Simulation summary

With r²SCAN, with independent particles, we obtain for PrHg6 in P4/mmm a film's extinction coefficient k at 193 nm of 1.38, a film's refractive index n at 193 nm of 0.81 and a thickness for an optical density of 3 at 193 nm of 83 nm.